Formula, Symmetry, Case, Functional, E_form [eV atom⁻¹], observed
Cs2La4Cu4S9, C2/m, -, r2SCAN+rVV10, -1.67, -
orthorhombic WTe2, -, -, revTPSS, -0.12, "formation enthalpy -38 kJ/mol, or -0.131 eV/atom (single crystal, 298.15 K, fluorine combustion calorimetry)"
monoclinic Na3Pu2TiS6, "C2/m, No. 12", -, r2SCAN meta-GGA, -1.79, -
Ag(AsF6)F, Imma, -, r2SCAN meta-GGA, -1.97, -
tetragonal YTi2Ru3, "P4/mmm, No. 123", -, r2SCAN meta-GGA, -0.63, -
Cu5Ge4, C2, -, r2SCAN meta-GGA, 0.11, -
tetragonal TaMo5Rh2, "P-4m2, No. 115", -, r2SCAN meta-GGA, -0.07, -
CaCuTeF, P4/nmm, -, r2SCAN meta-GGA, -2.05, -
LaScAl2O6, P-3m1, -, DFT (PBEsol), -3.20, -
InAl3As2Sb2, Cm, -, DFT-LDA, -0.25, -
orthorhombic RbReCl4, "Cmcm, No. 63", -, r2SCAN+rVV10, -1.41, -
rhombohedral SrMgBiI, "R-3m, No. 166", -, SevenNet-0+D3(BJ) (machine-learned potential), -1.10, -
monoclinic Ba5Bi2O2, "C2/m, No. 12", -, r2SCAN+rVV10, -1.89, -
triclinic Tl4Nb2S11, "P-1, No. 2", -, r2SCAN+D3, -0.66, -
Ga4AlP2Bi3, Cm, -, HSE06 hybrid DFT, -0.18, -
tetragonal Ni2Rh4IrPt, "P4/mmm, No. 123", -, r2SCAN meta-GGA, -0.01, -
orthorhombic KNiO2, "Pmmn, No. 59", -, r2SCAN+U, -1.16, -
BaNiC2, Amm2, -, r2SCAN meta-GGA, -0.10, -
Mo3AlB8, P6/mmm, -, r2SCAN meta-GGA, -0.22, -
monoclinic Cu2SnTe3, "Cm, No. 8", atomic ordering with Cm symmetry, r2SCAN meta-GGA, -0.13, "Cu2SnTe3 (phase not stated): formation enthalpy -118.7 kJ/mol (298 K, EMF)"
monoclinic C10H10N12NiO2, "P21/c, No. 14", -, r2SCAN+rVV10, -0.07, -
orthorhombic SrI2, "Pnma, No. 62", -, r2SCAN meta-GGA, -1.96, SrI2 (Pbca): formation enthalpy -135.5 kcal/mol (298 K)
hexagonal Zn2Mo3O8, "P63mc, No. 186", -, r2SCAN meta-GGA, -1.98, -
Zn3SnO5, Pmma, -, r2SCAN+rVV10, -1.67, -